First-principles data

B<sub>2</sub>GaP<sub>2</sub>Sb (P3m1); r2SCAN meta-GGA; cell volume V (6 atoms) 99.90 Å³
zinc-blende beryllium monosulfide; PBE+U; cell volume V (8 atoms) 116.0 Å³
HfW<sub>4</sub>Zr (F-43m); MS-B86bl; cell volume V 436.3 Å³; number of formula units Z 4
K4FeTe3 (C2/m); r2SCAN meta-GGA; cell volume V (Z = 4) 1385 Å³
Mg2Mn2S3Se (R3m); r2SCAN+rVV10 (remark: not the ground state); cell volume V (hexagonal axes, 24 atoms) 553.1 Å³; volume per atom 23.04 Å³
Br<sub>2</sub>I<sub>4</sub>K<sub>2</sub>Nb (C2/m); r2SCAN+rVV10; cell volume V 653.9 Å³; number of formula units Z 2; volume per atom 36.33 Å³
BiS<sub>3</sub>Sc<sub>2</sub>Y<sub>2</sub> (Cmmm); PET-MAD-S 1.6 (machine-learned potential); cell volume V (Z = 2) 348.0 Å³
CoPtV<sub>2</sub> (P4/mmm); r2SCAN meta-GGA; cell volume V 52.08 Å³; number of atoms in the cell 4
BaLaTi2O5N (Pmc21); r2SCAN meta-GGA; cell volume V (Z = 2) 250.8 Å³
Ta3V3Ir2 (Pmm2); r2SCAN meta-GGA; cell volume V 122.7 Å³; number of formula units Z 1; volume per atom 15.34 Å³
BeF<sub>6</sub>GeKNa (R3); r2SCAN meta-GGA; cell volume V (hexagonal axes) 477.3 Å³; number of atoms in the cell 30
Ag<sub>4</sub>CuZn<sub>4</sub> (I4/mmm); DFT-LDA; cell volume V (Z = 2) 252.1 Å³
As<sub>2</sub>Ga<sub>2</sub>InSb (P3m1); PET-OMAD-S (machine-learned potential); cell volume V (Z = 1) 159.1 Å³; volume per atom 26.52 Å³
HfRh<sub>3</sub>Zr<sub>5</sub> (Fmmm); r2SCAN meta-GGA; cell volume V 1427 Å³; number of formula units Z 8
HfO<sub>4</sub>V (Pc); SevenNet-0 (machine-learned potential); cell volume V 132.1 Å³; number of atoms in the cell 12
fcc argon; rVV10; cell volume V (4 atoms) 136.5 Å³; volume per atom 34.12 Å³